Calculated properties

We ran r²SCAN on PdZrSc2O [#123] and found that its formation energy relative to the convex hull is 126 meV/atom, its atomisation energy per atom is 5.68 eV atom⁻¹, its D(EF) is 0.85 per eV per atom, its Sommerfeld parameter γ from the bare DOS at EF is 9.95 mJ/(mol K²) and its density is 6.10 g/cm3.